Computed values

Formula	Space group	Case	Functional	Outward displacement of the outermost Cu atoms relative to the slab centre [Å]
(01-12) Cu2LaSi2Sr surface	P-3m1, No. 164	Cu termination above Si	r²SCAN	-0.22